Q: What does DFT-r2SCAN give for MoO3 [P63]?
A: The elastic constant (C11) is 146 GPa, the elastic constant (C12) is 39.7 GPa, the elastic constant (C13) is 34.9 GPa, the elastic constant (C33) is 198 GPa and the elastic constant (C44) is 43.7 GPa.

Q: What does DFT-r2SCAN give for La4Rh2Ag5 [P2/m]?
A: The elastic constant (C46) is 3.3 GPa.

Task: estimate the DFT-r2SCAN result for IrAu2Sn4 [C2/m].
Answer: elastic constant (C46) 24.7 GPa

Q: What does r2SCAN+rVV10 give for C10H8N2O4S [P-1]?
A: The elastic constant (C24) is -3.8 GPa, the elastic constant (C25) is -0.5 GPa, the elastic constant (C26) is 3.5 GPa, the elastic constant (C34) is -4.3 GPa, the elastic constant (C35) is 5.1 GPa and the elastic constant (C36) is 7.2 GPa.

Q: What does DFT-r2SCAN give for Ba3ZnGe2O8 [P-3m1]?
A: The elastic constant (C11) is 152 GPa, the elastic constant (C12) is 78.7 GPa, the elastic constant (C13) is 43.1 GPa, the elastic constant (C33) is 243 GPa, the elastic constant (C44) is 31.9 GPa and the elastic constant (C14) is 12.1 GPa.

Q: What does DFT-r2SCAN give for ScZr2Sb [Cmcm]?
A: The elastic constant (C44) is 39.4 GPa, the elastic constant (C55) is 67.5 GPa and the elastic constant (C66) is 41.3 GPa.

Task: estimate the DFT-r2SCAN result for Cu2HfTeSe2 [C2/m].
Answer: elastic constant (C44) 19.5 GPa, elastic constant (C55) 20.4 GPa, elastic constant (C66) 22.4 GPa, elastic constant (C15) 15.7 GPa, elastic constant (C25) 6.2 GPa and elastic constant (C35) 7.4 GPa

Q: What does r2SCAN+U give for MgV2O2F6 [P1]?
A: The elastic constant (C44) is 23.2 GPa, the elastic constant (C55) is 21.5 GPa, the elastic constant (C66) is 56.4 GPa, the elastic constant (C14) is 0.7 GPa, the elastic constant (C15) is 2.0 GPa and the elastic constant (C16) is -10.3 GPa.

Q: What does DFT-r2SCAN give for Ba2Sr(AsO4)2 [R-3m]?
A: The elastic constant (C11) is 122 GPa, the elastic constant (C12) is 54.4 GPa, the elastic constant (C13) is 53.2 GPa, the elastic constant (C33) is 171 GPa, the elastic constant (C44) is 36.3 GPa and the elastic constant (C14) is -4.5 GPa.

Q: What does DFT-r2SCAN give for SrSmCuS3 [Pnma]?
A: The elastic constant (C11) is 116 GPa, the elastic constant (C12) is 25.7 GPa, the elastic constant (C13) is 38.0 GPa, the elastic constant (C22) is 135 GPa, the elastic constant (C23) is 36.0 GPa and the elastic constant (C33) is 78.9 GPa.

Q: What does r2SCAN+rVV10 give for C6H5K2NaO7 [P-1]?
A: The elastic constant (C24) is 8.1 GPa, the elastic constant (C25) is 0.2 GPa, the elastic constant (C26) is 8.6 GPa, the elastic constant (C34) is 3.0 GPa, the elastic constant (C35) is 2.0 GPa and the elastic constant (C36) is 2.1 GPa.

Q: What does r2SCAN+rVV10 give for C20H18CdN2O10 [P-1]?
A: The elastic constant (C44) is 3.5 GPa, the elastic constant (C55) is 7.6 GPa, the elastic constant (C66) is 14.2 GPa, the elastic constant (C14) is 3.4 GPa, the elastic constant (C15) is -3.0 GPa and the elastic constant (C16) is -20.0 GPa.